Task: estimate the PET-OMat-S (machine-learned potential) result for half-Heusler RhScTe.
Answer: volume of the conventional unit cell 250.4 Å³ and number of formula units Z 4

Task: estimate the r²SCAN result for VCdO3 (space group Pnma).
Answer: volume of the conventional unit cell 268.4 Å³ and number of formula units Z 4

Q: What does PBE give for CdTi2 (space group I4/mmm)?
A: The volume of the conventional unit cell (Z = 2) is 110.7 Å³ and the volume per atom is 18.45 Å³.

Q: What does r²SCAN give for Pb6SiS8 (space group F-43m)?
A: The volume of the conventional unit cell (Z = 4) is 2043 Å³ and the volume per atom is 34.05 Å³.